Simulation summary

MgSc$_{2}$HfS$_{6}$ (#146), holes by HSE06 + spin-orbit coupling → (S²σ/τ)_max at T = 300 K subject to abs(S) ≥ 100 μV/K 5.5 ×10¹⁰ W/(m K² s)
C$_{2}$H$_{8}$NNaO$_{6}$P$_{2}$ (#2), holes by r²SCAN + spin-orbit coupling → maximum PF/τ at 300 K 6.8 ×10¹⁰ W/(m K² s), maximum PF/τ at 600 K 10 ×10¹⁰ W/(m K² s), maximum PF/τ at 900 K 10 ×10¹⁰ W/(m K² s)
Mg2HfO4 (C2/m), electrons by r²SCAN + spin-orbit coupling → maximum PF/τ at 300 K 3.3 ×10¹⁰ W/(m K² s), maximum PF/τ at 600 K 9.0 ×10¹⁰ W/(m K² s), maximum PF/τ at 900 K 16 ×10¹⁰ W/(m K² s)
Sr$_{3}$W$_{2}$O$_{9}$ (#15), electrons by r²SCAN + spin-orbit coupling → maximum PF/τ at 300 K 4.2 ×10¹⁰ W/(m K² s), maximum PF/τ at 600 K 13 ×10¹⁰ W/(m K² s), maximum PF/τ at 900 K 22 ×10¹⁰ W/(m K² s)
Al2O3 (C2/m), holes by HSE06 + spin-orbit coupling → maximum PF/τ at 300 K 12 ×10¹⁰ W/(m K² s), maximum PF/τ at 600 K 22 ×10¹⁰ W/(m K² s), maximum PF/τ at 900 K 28 ×10¹⁰ W/(m K² s)
SrAlSi5O2N7 (P1), holes by HSE06 + spin-orbit coupling → maximum PF/τ at 300 K 6.7 ×10¹⁰ W/(m K² s), maximum PF/τ at 600 K 14 ×10¹⁰ W/(m K² s), maximum PF/τ at 900 K 16 ×10¹⁰ W/(m K² s)
Al4SbAs3 (P-43m), electrons by r²SCAN + spin-orbit coupling → maximum PF/τ at 300 K 1.8 ×10¹⁰ W/(m K² s), maximum PF/τ at 600 K 5.0 ×10¹⁰ W/(m K² s), maximum PF/τ at 900 K 10 ×10¹⁰ W/(m K² s)
TlNbOBr4 (C2), holes by r²SCAN + spin-orbit coupling → maximum PF/τ at 300 K 5.2 ×10¹⁰ W/(m K² s), maximum PF/τ at 600 K 16 ×10¹⁰ W/(m K² s), maximum PF/τ at 900 K 26 ×10¹⁰ W/(m K² s)
Lu2Ta2O7 (Fd-3m), holes by HSE06 + spin-orbit coupling → maximum PF/τ at 300 K 3.3 ×10¹⁰ W/(m K² s), maximum PF/τ at 600 K 6.2 ×10¹⁰ W/(m K² s), maximum PF/τ at 900 K 9.4 ×10¹⁰ W/(m K² s)
BiScV$_{2}$O$_{8}$ (#164), holes by r²SCAN + spin-orbit coupling → maximum PF/τ at 300 K 17 ×10¹⁰ W/(m K² s), maximum PF/τ at 600 K 34 ×10¹⁰ W/(m K² s), maximum PF/τ at 900 K 44 ×10¹⁰ W/(m K² s)
KLiTe (#129), electrons by r²SCAN + spin-orbit coupling → (S²σ/τ)_max at T = 300 K subject to abs(S) ≥ 100 μV/K 2.1 ×10¹⁰ W/(m K² s), (S²σ/τ)_max at T = 600 K subject to abs(S) ≥ 100 μV/K 5.8 ×10¹⁰ W/(m K² s)
Sb$_{2}$Te$_{2}$S (#166), holes by HSE06 + spin-orbit coupling → (S²σ/τ)_max at T = 300 K subject to abs(S) ≥ 100 μV/K 1.1 ×10¹⁰ W/(m K² s)